First-principles data

formula	symmetry	case	method	remark	result
ScRu2In	Fm-3m	-	DFT-r2SCAN	-	μ_Ru 0.19 μ_B
Sb17S27	P1	(010) surface, ending in Sb3S3 over 4 S	r²SCAN+rVV10	-	WF 5.43 eV
P-4m2 InGaP2(100) [zincblende (110)] on P-4m2 AlGaAs2(112) [zincblende (110)], fit 4	-	-	r²SCAN+rVV10	-	work of separation W_sep 1.92 J/m2; d_min across the interface 2.35 Å; potential step due to the interface dipole 0.17 eV
CuAlTe2(110) (I-42d) covered by SiO2(01-11) (P3_221)	-	-	r²SCAN+rVV10	-	minimum atom–atom distance between film and substrate 1.72 Å
CsCl-type TmCd	Pm-3m	-	DFT-r2SCAN	-	number of electrons in occupied 5d states per Tm atom 2.4; Tm 5d-band center vs. E_F (occupied states) -1.80 eV; number of electrons in occupied 4d states per Cd atom 9.9; Cd 4d-band center vs. E_F (occupied states) -9.04 eV
CaNiMoO6	P-6c2	-	r²SCAN+U	-	V/N 12.1 A^3/atom
Ba2Ru2Si2C	C2/m	-	DFT-r2SCAN	-	G 36.0 GPa; Young's modulus of elasticity 91.0 GPa; Poisson's ratio ν 0.26; density 5.76 g/cm3; K 61.0 GPa; universal anisotropic index 0.66
Ca2WO5	C2	-	DFT-r2SCAN	signs depend on the cell's orientation	piezoelectric tensor component e14 -0.04 C m⁻²; piezoelectric tensor component e16 0.02 C m⁻²; piezoelectric tensor component e21 0.02 C m⁻²; piezoelectric tensor component e22 0.98 C m⁻²; piezoelectric tensor component e23 -0.18 C m⁻²; piezoelectric tensor component e25 0.11 C m⁻²
Ca3Zn2	Immm	-	DFT-r2SCAN	-	C_abs/V of a small sphere in water (400–700 nm) 44 μm²/μm³; C_abs/V of a small sphere in water (700–1350 nm) 5.1 μm²/μm³
Ag5Mn2Cl12	C2/m	-	r²SCAN+U	-	ρλ product along the least favorable axis 282 ×10⁻¹⁶ Ω m²; spin polarization P of the electric current -3 %
CuNi9O10	P-1	-	r²SCAN+U	-	density 6.80 g/cm3; decomposition energy (negative if stable) 26 meV/atom
CsPbBiCl6	P312	-	DFT-HSE06	-	calculated smallest direct gap 4.47 eV; calculated E_g (with SOC) 3.57 eV; calculated smallest same-k valence-to-conduction gap with SOC 3.57 eV
MgHgZn2Te4	P3m1	-	BEEF-vdW	-	lowest zone-center optical phonon frequency (negative if imaginary) -31.99 cm⁻¹
Y5Cu4Sb3	P-3m1	compare: mixture	RPBE	-	DFT-RPBE band gap energy E_g 0.00 eV
Sr2CdH6	Fm-3m	-	RPA@r²SCAN	-	E_form -0.26 eV atom⁻¹
La3ZnSn	C2/m	-	DFT-r2SCAN	-	interband imaginary permittivity ε″ at 3 eV 10; interband imaginary permittivity ε″ at 5 eV 5.5
CaW2O6	C2/m	-	r²SCAN+U and HSE06	-	ε_∞ 4.59; ionic part of the relative permittivity 10.5; RI 2.14; optical birefringence 0.608; normal-incidence reflectance below the band gap 0.132; α_e 15.5 Å³ per formula unit
Li2HfI6	P-31m	-	r²SCAN+rVV10	-	V/N 33.8 A^3/atom
SrMg2Ag4	I4/mmm	-	DFT-r2SCAN	-	V/N 21.3 A^3/atom
SrCu4As2 (10-14) surface	R-3m	outermost layer Cu, subsurface Cu and SrAs2	DFT-r2SCAN	-	vertical relaxation of surface copper (negative towards the centre of the slab) -0.47 Å
Ca4As2O(001) (I4/mmm) grown on HfSiO4(110) (I4_1/amd)	-	-	r²SCAN+rVV10 with HSE06 band edges	-	VBM of Ca4As2O relative to HfSiO4 5.38 eV; CBM of Ca4As2O relative to HfSiO4 -0.05 eV
Ti5Al2C3	R-3m	Ti-site Sn (SnTi) (site 3 of 3), 1 out of 20	SOGGA	-	electronic density of states near the Fermi level (within about 0.4 eV) 0.356 states/eV per atom
Y4Se3S3	Pmc21	-	PET-OMat-S (machine-learned potential)	-	lowest zone-center optical phonon frequency (negative if imaginary) 45.29 cm⁻¹
LaCu2Au	Cmcm	-	PET-OMat-S (machine-learned potential)	-	transverse acoustic velocity v_T in polycrystalline form 1.599 km s⁻¹; Debye temperature from elastic wave velocities 196.1 K